First-principles data

crystal, space group, functional, remark, result
BaMnRuAs2, "P4/nmm, tetragonal", r²SCAN, -, unit cell volume (10 atoms) 224.4 Å³
PdPt2, "C2/m, monoclinic", PBEsol, -, unit-cell volume 177.8 Å³; number of formula units Z 4
yttrium orthovanadate, "I41/amd, tetragonal", PET-OMat-S (machine-learned potential), -, volume of the conventional unit cell (24 atoms) 330.0 Å³
CsCl-type RhIn, -, r²SCAN, -, unit cell volume 32.90 Å³; number of formula units Z 1
Sm2AlGe6, "C2/m, monoclinic", r²SCAN, -, unit cell volume 746.3 Å³; number of atoms in the cell 36
LaB4, P4/mbm, r²SCAN, -, unit cell volume (Z = 4) 224.4 Å³
lithium oxalate, "P21/c, monoclinic", r²SCAN, -, unit-cell volume (Z = 2) 149.0 Å³; volume per atom 9.310 Å³
alpha-Zr, P63/mmc, PET-OMAD-S (machine-learned potential), -, volume of the conventional unit cell (2 atoms) 44.91 Å³; volume per atom 22.46 Å³
ScZr3Pd8Pt4, "I4/mmm, tetragonal", r²SCAN, -, cell volume 513.0 Å³; number of formula units Z 2
NbW3, Fm-3m, r²SCAN, -, unit-cell volume 261.0 Å³; number of formula units Z 4
MoRu4Al3, "Pmmm, orthorhombic", PBEsol, doubtful: it relaxed to a cell whose proportions differ from the given one's by over 8%, volume of the conventional unit cell (Z = 1) 108.1 Å³; volume per atom 13.51 Å³
SnGe2SiO8, "Immm, orthorhombic", TM, -, volume of the conventional unit cell 235.3 Å³; number of atoms in the cell 24
InGaAsSb, "Pmm2, orthorhombic", PBE+D3(BJ), -, unit cell volume (4 atoms) 115.9 Å³; volume per atom 28.98 Å³
Ti2Mn2Ir2GaAl, "P-4m2, tetragonal", PBEsol, -, conventional cell volume 106.1 Å³; number of formula units Z 1
RbSnF3, "Pm-3m, cubic", r²SCAN, -, cell volume V 103.0 Å³; number of atoms in the cell 5
Na2SiB3, "R-3m, rhombohedral", r2SCAN+rVV10, -, "unit-cell volume (hexagonal axes, 36 atoms) 526.3 Å³; volume per atom 14.62 Å³"
ruthenium tetraphosphide, "C2221, orthorhombic", r²SCAN, -, cell volume 310.6 Å³; number of formula units Z 4; volume per atom 15.53 Å³
TlSe-type InGaSe2, I4/mcm, rev-vdW-DF2, -, unit cell volume 410.0 Å³; number of formula units Z 4; volume per atom 25.63 Å³
CsTa(PO4)2, "P21/m, monoclinic", r²SCAN, -, conventional cell volume 412.3 Å³; number of formula units Z 2; volume per atom 17.18 Å³
CsCl-type IrGa, "Pm-3m, cubic", PBEsol, -, unit cell volume (Z = 1) 27.51 Å³
hexagonal close-packed rhenium, -, PBEsol, -, volume of the conventional unit cell (2 atoms) 29.10 Å³
Li2Rh3B2, "Pbam, orthorhombic", r²SCAN, -, unit-cell volume (Z = 2) 153.9 Å³
AgBSe2, "I-42d, tetragonal", r2SCAN+rVV10, -, cell volume V 301.4 Å³; number of atoms in the cell 16
Zr5C4O, R-3m, r²SCAN, -, "unit cell volume (hexagonal axes, 30 atoms) 388.5 Å³"